DFT results

r2SCAN+rVV10 run on CuCd2GaSe4 (I-4) finished: unit-cell volume = 395.4 Å³, number of formula units Z = 2, volume per atom = 24.71 Å³
r2SCAN run on AgRbLi2Te2 (P4mm) finished: unit-cell volume (6 atoms) = 177.6 Å³